Nb₂SrPb₃O₉ (No. 164) was studied in DFT (LDA), where its cell volume V (Z = 1) equals 225.5 Å³ and its volume per atom equals 15.03 Å³. Y₂Ge₃ (No. 12) was studied in PET-OMAD-S (machine-learned potential), where its volume of the conventional unit cell (Z = 2) equals 210.6 Å³ and its volume per atom equals 21.06 Å³. Within PET-MAD-S 1.6 (machine-learned potential), Si₄CSn₃ (No. 115) is found to have a cell volume V (8 atoms) of 176.4 Å³. Within hybrid DFT (HSE06), Pb2TiO4 (Pnma) is found to have a volume of the unit cell (Z = 4) of 502.0 Å³ and a volume per atom of 17.93 Å³.